Simulation summary

Q: What does r²SCAN give for intermetallic Hf2Ni2Sn in P4/mbm?
A: The unit cell volume is 166.7 Å³ and the number of atoms in the cell is 10.

Q: What does r²SCAN give for LiSn2P2 in P-3m1?
A: The volume of the unit cell is 226.7 Å³ and the number of formula units Z is 2.

Q: What does PBE give for zinc blende SiGe in F-43m?
A: The volume of the conventional unit cell is 176.3 Å³ and the number of formula units Z is 4.

Q: What does PET-OMat-S (machine-learned potential) give for TaSi3C4 in P3m1?
A: The volume of the conventional unit cell (Z = 2) is 182.7 Å³.